Calculated properties

| Formula | Symmetry | Theory | Remark | Total spin moment per formula unit [μB] |
|---|---|---|---|---|
| PtCrSTe | R3m | rev-vdW-DF2 | another spin order may be lower | 2.38 |
| Ta2O5 (ditantalum pentoxide) | I4_1/amd | r2SCAN | - | 0.00 |
| Cs4PdPb2H8 | P-3m1 | r2SCAN | - | 0.00 |
| Ti4NbCo5 | P4/mmm | PBEsol | - | 1.84 |
| ThSbTe | P4/nmm | r²SCAN+rVV10 | - | 0.00 |
| V4O7 | P-1 | r²SCAN+D4 | - | 6.00 |
| CePO4 (cerous phosphate) | P2_1/c | r²SCAN+rVV10 | - | 1.00 |
| AgBiTe2 | R-3m | HSEsol | - | 0.00 |
| (O2)Sb(Cl2)F6 | P-1 | r²SCAN+rVV10 | - | 0.00 |
| Ba2YGaTe5 | Cmc2_1 | r2SCAN | - | 0.00 |
| FeAlGe2 | Cmce | r2SCAN | - | 0.00 |
| Ta5VAg2 | P-4m2 | r2SCAN | another spin order may be lower | 2.17 |
| Sc2RuAl3 | P6_3/mmc | r2SCAN | the magnetic order is undecided | 0.46 |
| Li2Pd2Ge | R-3m | r2SCAN | - | 0.00 |
| CrSnO2 | P63/mmc | HSE06 | - | 2.96 |
| MnFeAs | F-43m | r2SCAN | - | 2.00 |
| FeNi2O3 | P-3m1 | r²SCAN+rVV10 | not the ground state | 8.00 |
| CsBaNb2S6 | P-3m1 | PBEsol | - | 0.00 |
| Li3Sn2 | I4/mmm | PBEsol | - | 0.00 |
| Sr2CoO3 | Immm | BEEF-vdW | other calculations of this phase find no net moment | 1.51 |
| BaEuTe4 | P4/nbm | PBE | - | 0.00 |
| C4H4I2 | P-1 | r²SCAN+rVV10 | - | 0.00 |
| Ti2BeSi | Amm2 | r2SCAN | - | 0.00 |
| Hf3GaC | Pm-3m | PBE | - | 0.00 |
| Tl3AsSe4 | Pnma | HSEsol | - | 0.00 |
| cubic elpasolite cesium sodium yttrium fluoride | - | r2SCAN | - | 0.00 |
| KCo3CrS5 | R3m | r2SCAN | - | 0.00 |
| Ba3Ge2C6H3 | P-6m2 | r2SCAN | - | 0.00 |
| LiMgN2 | P63/mmc | r2SCAN | - | 0.00 |
| USi3 (uranium trisilicide) | Pm-3m | BEEF-vdW | - | 0.00 |
| MgZr3P4 | Pm-3m | r2SCAN | - | 0.00 |
| LaPtBeH | P4/nmm | r2SCAN | - | 0.00 |